Simulation summary

an alpha-strontium metatantalate(201) slab (against: InP) was studied in HSE06, as a correction to r²SCAN, where its surface ionization energy I from DFT-HSE06 equals 7.21 eV and its surface HSE06 electron affinity equals 2.35 eV.
an ethanedinitrile(100) slab [No. 61] (atoms: as cut, against: Si) was studied in HSE06, as a correction to r²SCAN+rVV10, where its surface ionization energy I from DFT-HSE06 equals 10.53 eV and its surface HSE06 electron affinity equals 4.61 eV.
an As1 Ni1 O3(10-10) slab [No. 162] was studied in HSE06, as a correction to r²SCAN+U+rVV10, where its surface ionization energy I from DFT-HSE06 equals 6.98 eV and its surface HSE06 electron affinity equals 3.52 eV.
Within HSE06, as a correction to r²SCAN+rVV10, a F6 Li2 V1(0001) slab [No. 148] is found to have a surface ionization energy I from DFT-HSE06 of 9.42 eV and an EA (HSE06, most stable surface) of 6.12 eV.
an As1 Cd1 P1(100) slab [No. 33] was studied in HSE06, as a correction to r²SCAN+rVV10, where its surface ionization energy I from DFT-HSE06 equals 4.94 eV and its EA (HSE06, most stable surface) equals 2.94 eV.
a gamma-diindium triselenide(11-20) slab was studied in HSE06, as a correction to r²SCAN+rVV10 (remark: a learned potential puts a cut that couldn't be used 0.11 J/m² lower), where its surface ionization energy I from DFT-HSE06 equals 6.31 eV and its surface HSE06 electron affinity equals 4.34 eV. Experiment gives In2Se3 (α) a surface electron affinity of 3.6 eV (nanostructure, 57 nm thick nanosheet).
Within HSE06, as a correction to r²SCAN+rVV10, a Ga1 Ge2 O16 Sb1 Ti4(001) slab [No. 51] is found to have a surface ionization energy I from DFT-HSE06 of 8.77 eV and an EA (HSE06, most stable surface) of 5.82 eV.